crystal; space group; theory; remark; result
monoclinic HgMg2Se2Te; Cm, No. 8; PET-OMat-S (machine-learned potential); -; "volume of the unit cell 364.9 Å³; number of formula units Z 2"
TaCu5; P4/mmm; DFT-HSE06; -; "volume of the unit cell (Z = 1) 78.37 Å³; volume per atom 13.06 Å³"
monoclinic S12W2Y5; C2/m, No. 12; PET-OMat-S (machine-learned potential); -; volume of the unit cell (Z = 2) 869.5 Å³
Na2MgSiO4; C2221; DFT-PBEsol; -; "volume of the unit cell 414.1 Å³; number of formula units Z 4"
tetragonal Au3Re3Ti4W5; I4mm, No. 107; DFT-r2SCAN; -; volume of the unit cell (30 atoms) 476.1 Å³
cubic AlBePt2; Fm-3m, No. 225; DFT-r2SCAN; -; "volume of the unit cell 208.5 Å³; number of atoms in the cell 16; volume per atom 13.03 Å³"
CsCl-type MgPd; Pm-3m, No. 221; EAM (force field); -; "volume of the unit cell 35.90 Å³; number of atoms in the cell 2"
β-B4CuO7; -; DFT-r2SCAN; -; "volume of the unit cell (48 atoms) 357.1 Å³; volume per atom 7.440 Å³"
orthorhombic B4Hf3Ti; Cmmm, No. 65; MACE-MPA-0 (machine-learned potential); -; "volume of the unit cell 219.0 Å³; number of formula units Z 2"
tetragonal Cu3La2Sn6; I4mm, No. 107; DFT-r2SCAN; -; "volume of the unit cell 527.8 Å³; number of formula units Z 2"
cubic Be3MgTe4; P-43m, No. 215; SevenNet-l3i5+D3(BJ) (machine-learned potential); -; volume of the unit cell (Z = 1) 194.5 Å³
hexagonal PRhSc; P-62m, No. 189; DFT-r2SCAN; -; "volume of the unit cell 135.5 Å³; number of formula units Z 3"
triclinic ordered Mg0.5Cd0.5CO3; P-1, No. 2; DFT-r2SCAN; -; "volume of the unit cell 311.1 Å³; number of atoms in the cell 30; volume per atom 10.37 Å³"
cubic ordered Sc0.25In0.75N; Pm-3m, No. 221; DFT (LDA); -; "volume of the unit cell (8 atoms) 95.79 Å³; volume per atom 11.97 Å³"
rhombohedral BiFeMnO6Sr; R3, No. 146; r2SCAN+U; -; "volume of the unit cell (hexagonal axes) 350.7 Å³; number of formula units Z 3"
tetragonal Al2AsGaP2; I-4m2, No. 119; DFT-PBEsol; -; volume of the unit cell (12 atoms) 253.6 Å³
trigonal ordered InSe0.625S0.375; P3m1, No. 156; PET-OMat-S+D3(BJ) (machine-learned potential); -; "volume of the unit cell 448.9 Å³; number of atoms in the cell 16; volume per atom 28.06 Å³"
rhombohedral Be15Li2Rh2; R-3m, No. 166; DFT-PBE; -; "volume of the unit cell (hexagonal axes) 559.2 Å³; number of formula units Z 3"
cubic CrMnO6Sr2; Fm-3m, No. 225; r2SCAN+U; -; volume of the unit cell (Z = 4) 442.0 Å³
La2Pd4Al3Si; P-4m2; r2SCAN+SOC; -; "volume of the unit cell 193.6 Å³; number of atoms in the cell 10"
orthorhombic CoMnNaO4; Pmmn, No. 59; PBE+U; -; "volume of the unit cell 323.1 Å³; number of formula units Z 4"
monoclinic Co3MnSnV; C2/m, No. 12; DFT-r2SCAN; -; "volume of the unit cell 309.4 Å³; number of formula units Z 4"
cubic Mn3Pb; Pm-3m, No. 221; DFT-PBEsol; not the ground state; "volume of the unit cell 57.74 Å³; number of atoms in the cell 4"
TlAlSb2; P-4m2; PET-OMAD-S (machine-learned potential); -; "volume of the unit cell 130.4 Å³; number of formula units Z 1"